Calculated properties

* Mn2GeSe4 (Pnma): r²SCAN heat capacity C$_v$ at 50 K 65.1 J/(mol K), heat capacity C$_v$ at 100 K 122.5 J/(mol K), heat capacity C$_v$ at 200 K 157.5 J/(mol K), heat capacity C$_v$ at 298 K 166.6 J/(mol K), heat capacity C$_v$ at 600 K 172.2 J/(mol K), heat capacity C$_v$ at 1000 K 173.6 J/(mol K)
* CrSbTe (P2$_1$3): r²SCAN heat capacity C$_v$ at 50 K 26.1 J/(mol K), heat capacity C$_v$ at 100 K 51.9 J/(mol K), heat capacity C$_v$ at 200 K 67.5 J/(mol K), heat capacity C$_v$ at 298 K 71.4 J/(mol K), heat capacity C$_v$ at 600 K 73.8 J/(mol K), heat capacity C$_v$ at 1000 K 74.4 J/(mol K)
* Y$_2$MnScS$_6$ (P2$_1$/c): r²SCAN heat capacity C$_v$ at 50 K 51 J/(mol K), heat capacity C$_v$ at 100 K 131 J/(mol K), heat capacity C$_v$ at 200 K 205 J/(mol K), heat capacity C$_v$ at 298 K 227 J/(mol K), heat capacity C$_v$ at 600 K 244 J/(mol K), heat capacity C$_v$ at 1000 K 247 J/(mol K)
* Y2FeRuO7 (Imma): r2SCAN+U heat capacity C$_v$ at 50 K 29 J/(mol K), heat capacity C$_v$ at 100 K 86 J/(mol K), heat capacity C$_v$ at 200 K 170 J/(mol K), heat capacity C$_v$ at 298 K 213 J/(mol K), heat capacity C$_v$ at 600 K 256 J/(mol K), heat capacity C$_v$ at 1000 K 267 J/(mol K)
* BaNd$_2$ZnS$_5$ (I4/mcm): r²SCAN heat capacity C$_v$ at 50 K 73.8 J/(mol K), heat capacity C$_v$ at 100 K 144.0 J/(mol K), heat capacity C$_v$ at 200 K 194.4 J/(mol K), heat capacity C$_v$ at 298 K 209.7 J/(mol K), heat capacity C$_v$ at 600 K 220.5 J/(mol K), heat capacity C$_v$ at 1000 K 223.2 J/(mol K)
* ZrCu$_2$P$_2$ (P$\bar{3}$m1): r²SCAN heat capacity C$_v$ at 50 K 27.0 J/(mol K), heat capacity C$_v$ at 100 K 65.5 J/(mol K), heat capacity C$_v$ at 200 K 100.5 J/(mol K), heat capacity C$_v$ at 298 K 112.5 J/(mol K), heat capacity C$_v$ at 600 K 121.5 J/(mol K), heat capacity C$_v$ at 1000 K 123.5 J/(mol K)
* V3Rh (Pm-3n): r²SCAN heat capacity C$_v$ at 50 K 12.4 J/(mol K), heat capacity C$_v$ at 100 K 47.6 J/(mol K), heat capacity C$_v$ at 200 K 80.8 J/(mol K), heat capacity C$_v$ at 298 K 90.4 J/(mol K), heat capacity C$_v$ at 600 K 97.2 J/(mol K), heat capacity C$_v$ at 1000 K 98.8 J/(mol K)
* V$_2$C (P$\bar{3}$m1): r²SCAN heat capacity C$_v$ at 50 K 3.0 J/(mol K), heat capacity C$_v$ at 100 K 17.4 J/(mol K), heat capacity C$_v$ at 200 K 41.1 J/(mol K), heat capacity C$_v$ at 298 K 54.0 J/(mol K), heat capacity C$_v$ at 600 K 68.1 J/(mol K), heat capacity C$_v$ at 1000 K 72.3 J/(mol K) [expt.: V2C (α, Pbcn): heat capacity = 55.9 J/(mol K) (298.15 K)]